DFT results

antifluorite dimagnesium germanide (space group Fm-3m) | r2SCAN+rVV10 | unit-cell volume (12 atoms): 255.0 Å³
Pb₇Ge₅O₁₆ (space group Pm) | MACE-MPA-0 (machine-learned potential) (remark: doubtful: it relaxed to a cell whose proportions differ from the given one's by over 8%) | unit-cell volume (28 atoms): 509.1 Å³ | volume per atom: 18.18 Å³
TlCdInI₂Br₄ (space group C2) | r2SCAN+D3(BJ)-ATM | unit-cell volume (18 atoms): 654.1 Å³
K₂LiSbI₆ (space group Fm-3m) | r²SCAN | unit-cell volume: 1681 Å³ | number of formula units Z: 4 | volume per atom: 42.02 Å³
In₂Ga₂PAs₃ (space group P3m1) | vdW-DF3-opt2 | unit-cell volume: 202.7 Å³ | number of formula units Z: 1
B2 thallous chloride | GGA-PBEsol | unit-cell volume: 53.10 Å³ | number of formula units Z: 1
zinc germanium dinitride (space group R3m) | GGA-PBEsol | unit-cell volume (hexagonal axes): 138.6 Å³ | number of formula units Z: 3
HfZr₂O₆ (space group I4/mmm) | SevenNet-0 (machine-learned potential) | unit-cell volume (18 atoms): 201.8 Å³
PbSi₅Ge₆ (space group P3m1) | GGA-PBEsol | unit-cell volume (Z = 1): 271.5 Å³
MnSn₂O₆ (space group Pbcn) | r2SCAN+U+rVV10 | unit-cell volume: 389.9 Å³ | number of formula units Z: 4
Sn₃As₂Se₆ (space group P-3) | HSE | unit-cell volume: 315.5 Å³ | number of formula units Z: 1
V₄WRu (space group Cmmm) | HSE | unit-cell volume (Z = 2): 160.7 Å³
Ca₂Mg₃InZn₈ (space group P-4m2) | GGA-PBEsol | unit-cell volume (Z = 1): 260.2 Å³
Ti₂SiSn (space group I-4m2) | HSE | unit-cell volume: 133.2 Å³ | number of formula units Z: 2
Ga₄Al₂As₃P₃ (space group P3m1) | WC | unit-cell volume (Z = 1): 260.8 Å³ | volume per atom: 21.74 Å³
WB₂Se₃S (space group P3m1) | r2SCAN+rVV10 | unit-cell volume (Z = 1): 122.3 Å³